First-principles data

1. TiSiAs (P4/nmm): DFT-r2SCAN principal component of the electric field gradient at the arsenic site 6.09 ×10²¹ V/m², arsenic electric field gradient (EFG) asymmetry parameter 0.00, absolute value of eQV_zz/h at the arsenic nucleus 45.8 MHz, highest zero-field quadrupole resonance frequency of the As nuclei 22.9 MHz
2. K₂Na₂LiReO₆ (C2/m): DFT-r2SCAN principal component of the electric field gradient at the potassium site 4.03 ×10²¹ V/m², potassium electric field gradient (EFG) asymmetry parameter 0.10, absolute value of eQV_zz/h at the potassium nucleus 5.87 MHz, highest zero-field quadrupole resonance frequency of the K nuclei 2.94 MHz, principal component of the electric field gradient at the sodium site 1.24 ×10²¹ V/m², sodium electric field gradient (EFG) asymmetry parameter 0.86
3. Ca2La4Ti5O18 (R-3m): DFT-r2SCAN principal component of the electric field gradient at the calcium site -0.30 ×10²¹ V/m², calcium electric field gradient (EFG) asymmetry parameter 0.00, absolute value of eQV_zz/h at the calcium nucleus 0.291 MHz, highest zero-field quadrupole resonance frequency of the Ca nuclei 0.062 MHz
4. PdCu4Au3 (Pmma): DFT-r2SCAN principal component of the electric field gradient at the palladium site 1.91 ×10²¹ V/m², absolute value of eQV_zz/h at the palladium nucleus 30.5 MHz, highest zero-field quadrupole resonance frequency of the Pd nuclei 8.98 MHz